We ran r2SCAN meta-GGA on GaAlP2 in I-42d and found that its F_vib(50 K) is 52 meV atom⁻¹, its F_vib(100 K) is 50 meV atom⁻¹, its F_vib(200 K) is 39 meV atom⁻¹, its F_vib(298 K) is 20 meV atom⁻¹, its F_vib(600 K) is -79 meV atom⁻¹ and its F_vib(1000 K) is -268 meV atom⁻¹.

We ran r2SCAN meta-GGA on SrGa2P2 in P6_3/mmc and found that its F_vib(50 K) is 36 meV atom⁻¹, its F_vib(100 K) is 33 meV atom⁻¹, its F_vib(200 K) is 17 meV atom⁻¹, its F_vib(298 K) is -10 meV atom⁻¹, its F_vib(600 K) is -134 meV atom⁻¹ and its F_vib(1000 K) is -357 meV atom⁻¹.

We ran r2SCAN meta-GGA on Cu2InAlSeS3 in P1 and found that its F_vib(50 K) is 37 meV atom⁻¹, its F_vib(100 K) is 33 meV atom⁻¹, its F_vib(200 K) is 16 meV atom⁻¹, its F_vib(298 K) is -12 meV atom⁻¹, its F_vib(600 K) is -140 meV atom⁻¹ and its F_vib(1000 K) is -367 meV atom⁻¹.

When ZnMnGa4Se8 in P-4 is calculated with r2SCAN+rVV10, the F_vib(50 K) is 29 meV atom⁻¹, the F_vib(100 K) is 24 meV atom⁻¹, the F_vib(200 K) is 4 meV atom⁻¹, the F_vib(298 K) is -28 meV atom⁻¹, the F_vib(600 K) is -169 meV atom⁻¹ and the F_vib(1000 K) is -415 meV atom⁻¹.

When BaSn in Cmcm is calculated with r2SCAN meta-GGA, the F_vib(50 K) is 14 meV atom⁻¹, the F_vib(100 K) is 5 meV atom⁻¹, the F_vib(200 K) is -29 meV atom⁻¹, the F_vib(298 K) is -75 meV atom⁻¹, the F_vib(600 K) is -260 meV atom⁻¹ and the F_vib(1000 K) is -565 meV atom⁻¹.